VCrRhIr (space group Pmmm) was studied in r²SCAN, where its lightness (L*) equals 85, its CIELAB a* (+ red, − green) equals 0.00, its CIELAB b* equals 1 and its metric chroma C*_ab equals 1.
Pt2Au3 (space group R-3m, No. 166) was studied in r²SCAN, where its spectral extent of optical hyperbolicity equals 0.00 eV and its mean interband ε″ (800–2500 nm) equals 54.
Within HSE06, GaAlTe2 (space group R3m, No. 160) is found to have a theoretical smallest direct band-gap energy E_g,dir of 1.90 eV.
Within r²SCAN, TiHg (space group P4/mmm, No. 123) is found to have a net magnetization of 0.0 μB/atom.
Within r²SCAN, Ca2Ir3As4 (space group Fmmm, No. 69) is found to have a Ca-site V_zz of 1.16 ×10²¹ V/m², a η_Q(Ca) of 0.14, a magnitude of C_Q(Ca) of 1.15 MHz, a highest nuclear quadrupole resonance frequency of calcium of 0.246 MHz, an As-site V_zz of -13.7 ×10²¹ V/m² and a η_Q(As) of 0.14.
Within HSE06, B vacancy in CoBO3 (space group R-3c) (remark: further charges may be stable) is found to have an E(0/-1) - E_VBM of 2.23 eV, an E_CBM - E(0/-1) of 1.04 eV, an E(-1/-2) - E_VBM of 2.75 eV and an E_CBM - E(-1/-2) of 0.52 eV.
SrLaNiO4 (space group Cmcm, No. 63) (at T = 300 K) was studied in r2SCAN+U, where its phonon thermal conductivity (κ_ph) equals 3.9 W/mK, its isotopically pure lattice thermal conductivity equals 3.9 W/mK, its phonon thermal conductivity κ_ph in grains of size 100 nm equals 3.2 W/mK, its lattice thermal diffusivity equals 1.4 mm²/s, its volumetric heat capacity at constant volume equals 2.71 MJ/(m³ K) and its heat-capacity-weighted anharmonic linewidth-to-frequency ratio in percent equals 3.9.
Within r²SCAN, Ca2CdZn2S5 (space group I-4m2, No. 119) is found to have a formation energy from the elements of -1.4 eV/atom.
Mg2MnNb2O8 (space group C2/c, No. 15) was studied in r2SCAN+U, where its formation energy from the elements equals -2.9 eV/atom.
Ga3Sb2 (space group P-3m1) was studied in PBEsol, where its e-ph resistivity at room temperature (I ∥ ab) equals 30.05 μΩ cm, its ρ_ph(300 K) along c equals 29.46 μΩ cm, its electron-phonon coupling strength λ equals 0.696 and its electron MFP at room temperature equals 6.175 nm.
Positive charge carriers (holes) in Tl2HgSiSe4 (space group I-42m, No. 121) was studied in r2SCAN + SOC (remark: The undoped crystal's own electrons and holes change the coefficient by 10 μV/K or more up to 10¹⁸ per cm³ at 900 K, and the second set's often at heavier doping and lower temperature too. Those values hang on the gap, and on giving electrons and holes the same relaxation time. r2SCAN usually makes a gap too narrow. HSE06 gives these bands a gap of 1.10 eV), where its thermoelectric power at 600 K and a carrier density of 1e+18 cm⁻³ equals 582 μV/K, its thermoelectric power at 600 K and a carrier density of 1e+19 cm⁻³ equals 385 μV/K, its thermoelectric power at 600 K and a carrier density of 1e+20 cm⁻³ equals 194 μV/K and its thermoelectric power at 600 K and a carrier density of 1e+21 cm⁻³ equals 71 μV/K.
Within r²SCAN, Zn2AlO2N (space group Cmc21) is found to have a mean longitudinal optical phonon energy of 74 meV.
Within r²SCAN, Ti4Fe3Co (space group Pmmm) is found to have a volume-normalized absorption cross section of a small nanosphere in water (400–700 nm) of 8.7 μm²/μm³ and a volume-normalized absorption cross section of a small nanosphere in water (700–1350 nm) of 4.3 μm²/μm³.
Within r2SCAN+rVV10, Fm-3m Rh(100) on Pnma CaZrO3(010), fit 2 is found to have a closest atomic contact across the interface of 2.10 Å and an interface dipole of 1.18 eV.
CaPd2Si3 (space group C2/m, No. 12) was studied in r²SCAN, where its real part of the dielectric function at 633 nm equals -4.0 and its imaginary permittivity ε″ at 633 nm equals 18.
zinc monoselenide(100) surface (space group Pmmn, No. 59) (film thickness 6.0 Å) was studied in HSE03, where its theoretical direct band gap equals 2.667 eV. When bulk ZnSe (F-43m) is measured, the band gap is 2.8 eV (bulk).
Ta2B(101) deposited on CsHgF3(100) was studied in r2SCAN+rVV10 (remark: this method failed a lab check: work of separation), where its work of separation (WoS) equals 4.27 J m-2.
Within r2SCAN+rVV10, CaGa2Te4 (space group Cccm, No. 66) is found to have a theoretical smallest direct band-gap energy E_g,dir of 0.75 eV and a theoretical electronic band gap E_g with SOC included of 0.44 eV.
Within LDA, NiCu3 (space group I4/mmm, No. 139) is found to have a DOS near E_F (about ±0.4 eV) of 0.504 states/eV per atom.
Ga2S3 (space group C2/m) was studied in r2SCAN+rVV10, where its C11 equals 129 GPa, its C12 equals 19.1 GPa, its C13 equals 14.0 GPa, its C22 equals 107 GPa, its C23 equals 7.1 GPa and its C33 equals 36.5 GPa.
Ni3W on amorphous SiO2 was studied in r2SCAN with HSE06 band edges (remark: a learned potential made the glass; doubtful), where its p-type barrier height equals 4.96 eV.
Within HSE06, a vanadium atom occupying a La site in melt-quenched amorphous La2Si2O7 (arithmetic mean over sites) (remark: this method failed its lab check; a learned potential made the glass) is found to have an E(+2/+1) - E_VBM of 1.45 eV, an E_CBM - E(+2/+1) of 4.38 eV, an E(+1/0) - E_VBM of 2.56 eV, an E_CBM - E(+1/0) of 3.27 eV, an E(0/-1) - E_VBM of 3.87 eV and an E_CBM - E(0/-1) of 1.97 eV.
Sr2Bi2O5 (space group P21/c) was studied in r²SCAN, where its average QTAIM atomic volume of Sr equals 17.2 Å3, its average QTAIM atomic volume of Bi equals 20.9 Å3 and its average QTAIM atomic volume of O equals 15.7 Å3.
Within r²SCAN, Tl2PaNpO6 (space group I4/mmm, No. 139) is found to have an E_above_hull of 26 meV per atom, a cohesive energy (E_coh) of 5.94 eV/atom, a theoretical density of 9.81 g/cm^3 and a formation energy E_f calculated with spin–orbit coupling (SOC) of -2.736 eV/atom.